Computed values

r2SCAN predicts that In2IrRh [Fm-3m, cubic] has an interband ε_2 at 0.5 eV of 29, an interband ε_2 at 0.75 eV of 25, an interband ε_2 at 1 eV of 22, an interband ε_2 at 1.25 eV of 19, an interband ε_2 at 1.5 eV of 17 and an interband ε_2 at 2 eV of 16. r2SCAN predicts that La2OScZn [P4/mmm, tetragonal] has an absorption cross section per unit volume of a small sphere in water from 400 to 700 nm of 21 μm²/μm³ and an absorption cross section per unit volume of a small sphere in water from 700 to 1350 nm of 6.0 μm²/μm³. PBEsol+DMFT predicts that As at the Ge position (AsGe) in Fe3GeSn2 [P6/mmm, hexagonal] (1 out of 6) (remark: not the ground state) has a highest long-lived on-site d-electron moment in the paramagnetic (PM) phase of 1.665 μ_B and a maximum equal-time d-shell moment of 2.249 μ_B. r2SCAN gives CoTiZn [Cmcm, orthorhombic] a stiffness coefficient c44 of 77.9 GPa, a stiffness coefficient c55 of 109 GPa and a stiffness coefficient c66 of 61.6 GPa. r²SCAN+U and HSE06 gives CaCrNbO6Sr [Pc, monoclinic] a largest ω_LO among the polar modes of 815 1/cm. r2SCAN gives wurtzite BeTe a computed smallest direct gap of 3.20 eV and a bandgap calculated with spin–orbit coupling (SOC) of 2.28 eV. As measured, BeTe (F-43m) has a smallest direct gap of 4.1 eV (298 K) and a band gap of 2.8 eV. HSE12s predicts that SiZn3Zr2 [Pmm2, orthorhombic] (fixed Zr2Zn3Ga cell) has a computed band-gap energy of 0.00 eV. r²SCAN + spin-orbit coupling gives Cs2O4RbV [P21/m, monoclinic] a valence-band spin splitting of 0.00 meV, an α (VB spin splitting) of 0.00 eV Å, a conduction-band spin splitting Δ_c of 0.00 meV and a spin-splitting strength α in the conduction band of 0.00 eV Å. r²SCAN + spin-orbit coupling gives hole transport in Cu2O4ScY [P-3m1, trigonal] a S (600 K, doping 1e+18 cm⁻³) of 866 uV/K, a S (600 K, doping 1e+19 cm⁻³) of 667 uV/K, a S (600 K, doping 1e+20 cm⁻³) of 469 uV/K and a S (600 K, doping 1e+21 cm⁻³) of 268 uV/K. r²SCAN+rVV10 predicts that Ga2TeSe2 [Cc] has an E_f of -0.56 eV/atom. r2SCAN predicts that AgBa2Pt2 [Immm, orthorhombic] has a L* (CIELAB colour) of 72, a CIELAB a* of -2, a CIE 1976 b* coordinate of 3 and a C* value in CIELAB color space of 3. HSE06 gives F4MoO2Tl2 [Ama2, orthorhombic] a computed smallest direct gap of 4.30 eV, a bandgap calculated with spin–orbit coupling (SOC) of 4.15 eV and a computed smallest same-k valence-to-conduction gap with SOC of 4.25 eV.